* Ca5Pd2Ge in I4/mcm: r²SCAN unit-cell volume (Z = 4) 847.4 Å³
* VIr7 in Fm-3m: BEEF-vdW unit-cell volume (Z = 4) 461.3 Å³, volume per atom 14.42 Å³
* Mg2Sb2S4BrCl in Cm: vdW-DF-cx volume of the conventional unit cell 447.7 Å³, number of atoms in the cell 20
* AgSn2Te3 in P4/mmm: r²SCAN unit-cell volume 353.4 Å³, number of formula units Z 2
* Mo2CuGa in Pmmm: PET-MAD-S 1.6 (machine-learned potential) cell volume (Z = 1) 56.97 Å³
* FrAgSnCl6 in P312: GGA-PBEsol conventional cell volume (9 atoms) 308.2 Å³
* Li4Lu2O5 in Cmmm: r²SCAN volume of the unit cell (Z = 2) 256.1 Å³
* Be3Mn4Si3O12S in P-43n: vdW-DF2 conventional cell volume 591.6 Å³, number of formula units Z 2, volume per atom 12.86 Å³
* GaSn3S7 in R-3: r²SCAN+rVV10 unit-cell volume (hexagonal axes) 1488 Å³, number of atoms in the cell 66
* RbTlPtI6 in F-43m: GGA-PBEsol cell volume V 1327 Å³, number of formula units Z 4
* NbWCN in Pmn2_1: LDA cell volume (Z = 2) 82.63 Å³
* In3GaTe2Se2 in P3m1: SevenNet-0+D3(BJ) (machine-learned potential) volume of the conventional unit cell (8 atoms) 249.1 Å³, volume per atom 31.14 Å³